DFT results

We ran DFT-PBEsol on cubic TaBiCa<sub>2</sub>O<sub>6</sub> (Fm-3m, #225) and found that its unit cell volume is 600.6 Å³, its number of atoms in the cell is 40 and its volume per atom is 15.02 Å³.

We ran DFT-r2SCAN on spinel Zr<sub>2</sub>CuS<sub>4</sub> and found that its cell volume V is 1126 Å³ and its number of atoms in the cell is 56.

We ran DFT-r2SCAN on orthorhombic TiCrNaO<sub>4</sub> (Pmma, #51) and found that its unit cell volume is 166.9 Å³ and its number of formula units Z is 2.

We ran RPBE on rhombohedral Ga<sub>4</sub>P<sub>3</sub>As (R-3m, #166) and found that its cell volume V (hexagonal axes) is 447.9 Å³ and its number of formula units Z is 3.

We ran DFT-PBEsol on rhombohedral Al<sub>4</sub>In<sub>3</sub>P<sub>6</sub>As (R3m, #160) and found that its unit cell volume (hexagonal axes) is 958.7 Å³, its number of atoms in the cell is 42 and its volume per atom is 22.83 Å³.

When orthorhombic strontium zincate (SrZnO<sub>2</sub>) (Cmcm, #63) is calculated with rigid-ion Morse (force field), the cell volume V (16 atoms) is 223.2 Å³.

When rhombohedral Ga<sub>4</sub>ZnAs<sub>4</sub>S (R3m, #160) is calculated with r2SCAN+rVV10, the cell volume (hexagonal axes, Z = 3) is 658.5 Å³.

We ran DFT-PBEsol on MgCdGe2Bi4 (I-4) and found that its volume of the conventional unit cell (16 atoms) is 545.8 Å³.

When alpha-Sn (Fd-3m) is calculated with DFT-r2SCAN, the volume of the conventional unit cell is 282.9 Å³ and the number of atoms in the cell is 8.

When orthorhombic Sc<sub>2</sub>Ba<sub>2</sub>O<sub>5</sub> (Ima2, #46) is calculated with r2SCANh, the cell volume is 584.3 Å³ and the number of formula units Z is 4.

When PbSi6C4Ge3 (R3m) is calculated with DFT-PBE, the volume of the unit cell (hexagonal axes) is 636.5 Å³, the number of atoms in the cell is 42 and the volume per atom is 15.15 Å³.

When CuPtO2 (Pmna) is calculated with DFT-r2SCAN, the conventional cell volume is 94.24 Å³ and the number of formula units Z is 2.

When pyrochlore-type indium pyrosilicate is calculated with DFT-PBEsol, the cell volume V is 845.1 Å³, the number of atoms in the cell is 88 and the volume per atom is 9.603 Å³.

When orthorhombic HgCd<sub>2</sub>SSe<sub>2</sub> (Imm2, #44) is calculated with PET-OMAD-S (machine-learned potential), the unit cell volume (12 atoms) is 326.0 Å³ and the volume per atom is 27.16 Å³.

We ran DFT-PBEsol on rhombohedral Ni<sub>2</sub>Mo<sub>3</sub>V<sub>3</sub> (R32, #155) and found that its cell volume V (hexagonal axes, 24 atoms) is 316.6 Å³.

We ran BEEF-vdW on tetragonal AgTlSe (P4/nmm, #129) and found that its cell volume V (6 atoms) is 166.1 Å³ and its volume per atom is 27.68 Å³.

We ran r2SCAN+U on orthorhombic PuRb<sub>2</sub>Cl<sub>6</sub> (Cmc2<sub>1</sub>, #36) and found that its unit-cell volume (36 atoms) is 1124 Å³.

When filled skutterudite CaOs4Sb12 (Im-3) is calculated with r2SCAN+D3(BJ), the unit cell volume is 810.3 Å³, the number of atoms in the cell is 34 and the volume per atom is 23.83 Å³.

We ran PET-MAD-S 1.6 (machine-learned potential) on rhombohedral HgIr<sub>3</sub>La<sub>2</sub> (R-3m, #166) and found that its cell volume V (hexagonal axes) is 364.0 Å³ and its number of formula units Z is 3.

When rhombohedral BiGeAsO<sub>6</sub> (R3, #146) is calculated with DFT-HSE06, the cell volume V (hexagonal axes) is 344.0 Å³, the number of formula units Z is 3 and the volume per atom is 12.74 Å³.

We ran GFN1-xTB (tight binding) on Nb (Im-3m) and found that its unit-cell volume (2 atoms) is 38.10 Å³ and its volume per atom is 19.05 Å³.

When tetragonal Pt<sub>2</sub>Ru (I4/mmm, #139) is calculated with MS0, the cell volume V (Z = 2) is 85.50 Å³.

We ran HSE06+D3 on orthorhombic SiS2 (Ibam) and found that its unit cell volume (12 atoms) is 278.5 Å³.

When CaO (P63/mmc) is calculated with M06-SX, the unit cell volume (Z = 2) is 67.27 Å³ and the volume per atom is 16.82 Å³.